Task: estimate the r²SCAN+rVV10 result for a (010)-oriented surface of Ba₂InSbSe₅ (Cmc2₁) (Se-terminated, with Se beneath, from the bulk band edges).
Answer: surface electron affinity 4.5 eV

Task: estimate the r2SCAN result for a (101̄)-oriented surface of Ag₃F₈ (P2₁/c) (AgF₃-terminated, with half a plane of F and Ag beneath, from the bulk band edges).
Answer: surface electron affinity 7.9 eV

Task: estimate the r2SCAN result for a (100)-oriented surface of monoclinic cobalt diarsenide (As-terminated, with Co beneath, from the bulk band edges).
Answer: surface electron affinity 5.0 eV

Q: What does r2SCAN give for a (101)-oriented surface of ErZnAsO (P4/nmm) (As-terminated, with ZnO beneath, from the bulk band edges) (remark: 4f levels left out)?
A: The surface electron affinity is 3.4 eV.